DFT results

Q: What does DFT (r2SCAN) give for Ca2Al(SO4)2ClF2·4H2O [I4/m]?
A: The average phonon frequency of the F atoms is 304 1/cm.

Task: estimate the r2SCAN+U result for NaMnCl3 [R-3].
Answer: average phonon frequency of the Na atoms 152 1/cm, average phonon frequency of the Mn atoms 147 1/cm and average phonon frequency of the Cl atoms 156 1/cm

Q: What does DFT (r2SCAN) give for CoNiSi4 [P4/mmm]?
A: The average phonon frequency of the Co atoms is 264 1/cm, the average phonon frequency of the Ni atoms is 239 1/cm and the average phonon frequency of the Si atoms is 327 1/cm.

Q: What does DFT (r2SCAN) give for CsP4N7 [Pnma]?
A: The average phonon frequency of the Cs atoms is 93 1/cm, the average phonon frequency of the P atoms is 578 1/cm and the average phonon frequency of the N atoms is 657 1/cm.

Q: What does r2SCAN+rVV10 give for Ca2GeBr6 [P-31m]?
A: The average phonon frequency of the Ca atoms is 179 1/cm, the average phonon frequency of the Ge atoms is 110 1/cm and the average phonon frequency of the Br atoms is 96 1/cm.

Q: What does r2SCAN+rVV10 give for AuGaSe2 [P4_2/m]?
A: The average phonon frequency of the Au atoms is 74 1/cm, the average phonon frequency of the Ga atoms is 169 1/cm and the average phonon frequency of the Se atoms is 158 1/cm.

Task: estimate the DFT (r2SCAN) result for Ag2PdF4 [I4/mmm].
Answer: average phonon frequency of the Ag atoms 77 1/cm, average phonon frequency of the Pd atoms 178 1/cm and average phonon frequency of the F atoms 264 1/cm

Task: estimate the r2SCAN+U result for Mn2TiO6 [P-31m].
Answer: average phonon frequency of the Mn atoms 340 1/cm, average phonon frequency of the Ti atoms 263 1/cm and average phonon frequency of the O atoms 479 1/cm